Calculated properties

Ga2CuTi (P4/mmm) by DFT-PBEsol -> K_0 132 GPa
RhNi2 (I4/mmm) by DFT-r2SCAN -> K_0 227 GPa